crystal; symmetry; functional; unit cell volume (24 atoms) [Å³]; volume per atom [Å³]
ordered SnSe0.5Te0.5; Cm, monoclinic; PBEsol; 686.7; 28.61